Computed values

| crystal | symmetry | functional | theoretical bandgap [eV] |
|---|---|---|---|
| Y₃Ga | P4/mmm | HSE06 | 0.00 |
| Tl₂Ra₂Cu₂HgO₈ | I4mm | r2SCAN | 0.18 |
| BaPbHgO2Cl2 | Cm | AM05 | 2.83 |
| SrV2(P2O7)2 | P-1 | HSE06 | 3.24 |
| SrCuCrAs₂ | F222 | HSE06 | 0.00 |
| CuHf2Bi3 | P-4m2 | PBEsol | 0.00 |
| ordered Sr₂Mo₀.₅W₀.₅O₄ | Cmmm | PBEsol+DMFT | 0.00 |
| RbTiCl₃ | C2/m | HSE06 | 2.33 |